First-principles data

rev-vdW-DF2 run on Br2Cu in P-3m1 finished: unit cell volume = 69.67 Å³, number of formula units Z = 1
r2SCAN meta-GGA run on Ca2In3Rh2 in C2/m finished: unit cell volume = 311.4 Å³, number of atoms in the cell = 14, volume per atom = 22.24 Å³
SevenNet-0 (machine-learned potential) run on C6GeSi5 in P3m1 finished: volume of the unit cell = 129.4 Å³, number of atoms in the cell = 12
r2SCAN meta-GGA run on BiKO6Zr2 in C2/m finished: volume of the conventional unit cell = 365.7 Å³, number of formula units Z = 2
r2SCAN meta-GGA run on AcK3O9U2 in P-3m1 finished: volume of the conventional unit cell = 259.6 Å³, number of atoms in the cell = 15, volume per atom = 17.31 Å³
rSCAN run on Mg3RhCu2 in P-3m1 finished: cell volume = 90.45 Å³, number of atoms in the cell = 6
r2SCAN meta-GGA run on Bi2STe in R3m finished: cell volume (hexagonal axes) = 345.7 Å³, number of atoms in the cell = 12
r2SCAN meta-GGA run on Ga2Np in P6/mmm finished: volume of the conventional unit cell = 65.31 Å³, number of formula units Z = 1